DFT results

Q: What does r2SCAN give for 8H perovskite NaBa4Ru3O12?
A: The Pugh's ductility index (B/G) is 1.92, the longitudinal wave velocity is 5.23 km s⁻¹, the transverse elastic wave velocity vt is 2.90 km s⁻¹, the average speed of sound is 3.23 km s⁻¹, the Debye temperature is 399 K and the κL,min is 1.1 W/(m K).

Q: What does PBEsol give for orthorhombic Sc4Ag2MgCu (#38) (1 + 1 superlattice)?
A: The mean atomic volume is 19.2 Å³ per atom.

Task: estimate the PBEsol result for cubic MgHf3N4 (#221).
Answer: ΔHf -1.76 eV/atom

Task: estimate the r2SCAN result for trigonal LaYO2(CN2) (#156).
Answer: distance to the convex hull 31 meV/atom, E_coh per atom 6.75 eV/atom and volumetric mass density 4.65 g cm⁻³

Task: estimate the LDA result for trigonal InSiTe3 (#162) (+2.4% biaxial strain in the (0001) plane).
Answer: lowest optical phonon frequency at Γ (imaginary shown as negative) 24.16 1/cm

Q: What does r²SCAN+rVV10 give for hexagonal Rb5AgAs2 (#194)?
A: The m*_DOS (electrons) is 0.24 m₀, the effective density of states in the conduction band at 300 K is 2.9e+18 cm^-3, the energy offset of the second conduction band from the first is 0.76 eV, the hole effective mass is 2.2 m₀, the mdh* is 4.2 m₀ and the effective DOS Nv (T = 300 K) is 2.2e+20 cm^-3.

Task: estimate the r²SCAN with HSE06 band edges result for an As vacancy defect in monoclinic Be2Ge2As3P (#5) (site 2a at 0 0.77 0, in the growth that favours it most).
Answer: E_f(q = +1, EF = E_VBM) 1.60 eV, E_f(q = 0, EF = E_VBM) 2.08 eV and E_f(q = -1, EF = E_VBM) 2.89 eV

Q: What does r²SCAN+rVV10 give for rhombohedral InSbTe3 (#160)?
A: The Te 5s electron count per atom (filled states) is 1.8, the Te 5s-band center vs. VBM (occupied states) is -11.15 eV, the Te 5p electron count per atom (filled states) is 4.3 and the Te 5p-band center vs. VBM (occupied states) is -2.65 eV.

Q: What does r²SCAN+rVV10 with HSE06 band edges give for the Pm-3m MgAu(110)/Pnma BaSi2O5(100) contact, coincidence cell 2 (remark: this method failed a lab check: a barrier's change between two metals on one substrate)?
A: The n-SBH is 1.73 eV and the p-SBH is 4.95 eV.

Task: estimate the r2SCAN result for tetragonal Y3MgRh2 (#123).
Answer: ωp 4.35 eV, rms electron group velocity at EF 5.39 ×10⁵ m/s, ρ0λ product 15.0 ×10⁻¹⁶ Ω m², minimum unscreened plasma frequency 3.62 eV, ħω_p (max) 4.67 eV and ρλ along the most favorable axis 13.9 ×10⁻¹⁶ Ω m²

Q: What does PBEsol give for a rhombohedral Mg2Zn3Se4Te(11-20) slab (#160) (6.2 Å film)?
A: The surface energy γ is 0.38 J/m^2.

Task: estimate the r²SCAN+rVV10 with HSE06 band edges result for Si on As's site in Sr3As4 (Fdd2) (site 16b at 0.09 0.5 0.0, in the growth that favours it most).
Answer: energy of defect formation with the Fermi level at the gap centre 1.60 eV